Computed values

Formula & Space group & Method & Remark & CBM effective mass [m₀] \\
\hline
HfZnN2 & R-3m & PBEsol & doubtful & 0.49 \\
Cs3Ba4(CO3)3F5 & P63mc & r2SCAN & - & 1.60 \\
TaC2H6TeCl5 & Cmc21 & r²SCAN+rVV10 & - & 8.90 \\
SnSiS3 & R3c & HSE06 & doubtful & 0.74 \\